[r2SCAN meta-GGA] half-Heusler HfIrSb, (100) surface plane, top layer half a layer of Ir, then HfSb: surface energy = 2.0 J m-2
[PET-OMat-S (machine-learned potential)] LaIrGe (P-6m2) (remark: without LO-TO splitting): maximum zone-center phonon frequency (no LO-TO splitting) = 212 1/cm